- orthorhombic CaNiIn4 (space group Cmcm), compare: mixture: DFT-PBEsol Eg (PBEsol) 0.00 eV